First-principles data

formula, symmetry, functional, result
Pt₃PrB, "P4mm, #99", r²SCAN, unit cell volume (5 atoms) 82.95 Å³; volume per atom 16.59 Å³
Ti₂CuRu, "P4/mmm, #123", PW91, unit-cell volume 58.41 Å³; number of atoms in the cell 4
Nb₄SnRb₂B₈O₂₄, "P1, #1", r²SCAN, cell volume (Z = 1) 541.7 Å³
Zn₃STe₂, "Cm, #8", GGA-PBE, volume of the conventional unit cell (Z = 4) 627.9 Å³